DFT results

crystal & space group & functional & result \\
\hline
trigonal KMo(SO$_{4}$)$_{2}$ & #147 & r2SCAN+U & magnetisation 0.21 T \\
AlMnRb$_{2}$Se$_{4}$ & No. 70 & r2SCAN+rVV10 & magnetisation 0.19 T; spin polarisation at Fermi level 100 % \\
rhombohedral intermetallic Ti$_{3}$Fe$_{8}$In & #160 & r2SCAN meta-GGA & magnetisation 1.05 T; spin polarisation at Fermi level 3 % \\
orthorhombic lanthanum nickel zirconium nitride LaNiZr$_{2}$N$_{4}$ & #63 & r2SCAN meta-GGA & magnetisation 0.11 T; spin polarisation at Fermi level -63 % \\
orthorhombic nickel plutonium hafnium sulfide NiPu$_{2}$HfS$_{5}$ & #36 & r2SCAN meta-GGA & magnetisation 0.67 T; spin polarisation at Fermi level 79 % \\
CuF$_{6}$FrV & No. 74 & r2SCAN+U & magnetisation 0.16 T \\
Sc6PtAs2 & P-62m & r2SCAN meta-GGA & magnetisation 0.29 T; spin polarisation at Fermi level 59 % \\
monoclinic barium zinc manganese fluoride BaZnMnF$_{7}$ & #14 & r2SCAN+U & magnetisation 0.35 T \\
Ca4RhP & P4/mmm & r2SCAN meta-GGA & magnetisation 0.033 T; spin polarisation at Fermi level 17 % \\
CaTi4S8 & C2/m & r2SCAN meta-GGA & magnetisation 0.004 T; spin polarisation at Fermi level -1 % \\
hexagonal intermetallic LaMnNi$_{4}$ & #187 & r2SCAN meta-GGA & magnetisation 0.66 T; spin polarisation at Fermi level -56 % \\
orthorhombic intermetallic FeNi$_{5}$Ir$_{2}$ & #55 & r2SCAN meta-GGA & magnetisation 1.02 T; spin polarisation at Fermi level -38 % \\
tetragonal intermetallic Pt$_{2}$RhIn & #139 & r2SCAN meta-GGA & magnetisation 0.25 T; spin polarisation at Fermi level -43 % \\
orthorhombic ordered RuBr$_{0.5}$Cl$_{2.5}$ & #59 & r2SCAN+rVV10 & magnetisation 0.046 T; spin polarisation at Fermi level -61 % \\
orthorhombic intermetallic ScTi$_{2}$Pd$_{3}$ & #65 & r2SCAN meta-GGA & magnetisation 0.027 T; spin polarisation at Fermi level 8 % \\
RaAm(CO3)2F & R-3m & r2SCAN meta-GGA & magnetisation 0.48 T \\
IrPd7Pt4 & P-3m1 & r2SCAN meta-GGA & magnetisation 0.12 T; spin polarisation at Fermi level -24 % \\
orthorhombic intermetallic La$_{3}$ZnAl & #63 & r2SCAN meta-GGA & magnetisation 0.092 T; spin polarisation at Fermi level 35 % \\
orthorhombic intermetallic TiCuAl & #38 & r2SCAN meta-GGA & magnetisation 0.35 T; spin polarisation at Fermi level 16 % \\
orthorhombic La$_{3}$SbP & #62 & r2SCAN+rVV10 & magnetisation 0.070 T; spin polarisation at Fermi level -7 % \\
monoclinic BaAm(PO$_{4}$)$_{2}$ & #15 & r2SCAN meta-GGA & magnetisation 0.38 T \\
orthorhombic intermetallic Sc$_{5}$Nb & #65 & r2SCAN meta-GGA & magnetisation 0.041 T; spin polarisation at Fermi level 19 % \\
monoclinic intermetallic Rh$_{2}$Pt$_{8}$Sn & #12 & r2SCAN meta-GGA & magnetisation 0.22 T; spin polarisation at Fermi level -9 % \\
NaFeF6 & P42nm & r2SCAN+U & magnetisation 0.30 T \\